1. ReMnC (No. 186): r²SCAN cell volume 62.34 Å³, number of atoms in the cell 6
2. YCo2Sn (No. 225): r2SCAN+rVV10 cell volume 261.5 Å³, number of atoms in the cell 16
3. Ca3TeO6 (No. 148): r²SCAN cell volume (hexagonal axes) 841.2 Å³, number of atoms in the cell 60
4. Mg3CdS4 (P-43m): r2SCAN+rVV10 cell volume (8 atoms) 184.8 Å³